DFT results

1. AsCdPSi (space group Cc), Si vacancy, in the growth that favours it most: r2SCAN with HSE06 band edges formation energy at the VBM for charge state +3 2.04 eV, formation energy at the VBM for charge state +2 1.20 eV, formation energy at the VBM for charge state +1 1.70 eV, formation energy at the VBM for charge state 0 2.30 eV, formation energy at the VBM for charge state -1 3.68 eV, formation energy at the VBM for charge state -2 4.80 eV
2. B5IMg8N10 (space group Imma), Ho incorporated on the Mg sublattice, site 8i at 0.2 0.25 0.03, in the growth that favours it most: r2SCAN with HSE06 band edges (remark: further charges may be stable) formation energy at the VBM for charge state +1 -1.62 eV, formation energy at the VBM for charge state -1 5.92 eV
3. MoS4Se2W2 (space group P-6m2), H interstitial, in the growth that favours it most: r2SCAN+rVV10 with HSE06 band edges formation energy at the VBM for charge state +1 0.72 eV, formation energy at the VBM for charge state 0 2.13 eV, formation energy at the VBM for charge state -1 3.63 eV
4. La2O9SiTi2 (space group C2/m), H interstitial, in the growth that favours it most: r2SCAN with HSE06 band edges (remark: further charges may be stable) formation energy at the VBM for charge state +1 -2.30 eV
5. m-GaTe, I incorporated on the Te sublattice, site 4i at 0.04 0 0.33, in the growth that favours it most: r2SCAN+rVV10 with HSE06 band edges formation energy at the VBM for charge state +1 0.26 eV, formation energy at the VBM for charge state -1 2.82 eV
6. F4SrZn (space group I41/a), Sr vacancy, in the growth that favours it most: r2SCAN with HSE06 band edges formation energy at the VBM for charge state +2 4.75 eV, formation energy at the VBM for charge state 0 4.28 eV, formation energy at the VBM for charge state -1 5.41 eV, formation energy at the VBM for charge state -2 6.71 eV
7. As4Ca3Ge2 (space group P21/c), Si incorporated on the As sublattice, site 4e at 0.49 0.2 0.77, in the growth that favours it most: r2SCAN with HSE06 band edges formation energy at the VBM for charge state +1 2.20 eV, formation energy at the VBM for charge state 0 1.67 eV, formation energy at the VBM for charge state -1 1.94 eV
8. stannite Cu2HgS4Sn, Cu vacancy, in the growth that favours it most: r2SCAN with HSE06 band edges formation energy at the VBM for charge state 0 0.86 eV, formation energy at the VBM for charge state -1 0.90 eV
9. Cu6S8SnW (space group F-43m), F incorporated on the S sublattice, site 16e at 0.38 0.38 0.38, in the growth that favours it most: r2SCAN with HSE06 band edges formation energy at the VBM for charge state +1 0.32 eV, formation energy at the VBM for charge state 0 1.60 eV, formation energy at the VBM for charge state -1 2.59 eV
10. Li4O5Se (space group C2/c), Tm incorporated on the Li sublattice, site 8f at 0.11 0.17 0.44, in the growth that favours it most: r2SCAN with HSE06 band edges (remark: further charges may be stable) formation energy at the VBM for charge state +2 -1.21 eV, formation energy at the VBM for charge state +1 1.31 eV, formation energy at the VBM for charge state 0 3.76 eV
11. Pt3Rb2S4 (space group Fmmm), Pt interstitial, in the growth that favours it most: r2SCAN+rVV10 with HSE06 band edges formation energy at the VBM for charge state +2 1.00 eV, formation energy at the VBM for charge state +1 1.20 eV, formation energy at the VBM for charge state 0 1.81 eV, formation energy at the VBM for charge state -2 6.84 eV
12. Sr2ScSbO6 (space group P21/c), F on O's site, site 4e at 0.2 0.01 0.26, in the growth that favours it most: r2SCAN with HSE06 band edges formation energy at the VBM for charge state +1 -2.12 eV, formation energy at the VBM for charge state 0 2.39 eV, formation energy at the VBM for charge state -1 6.34 eV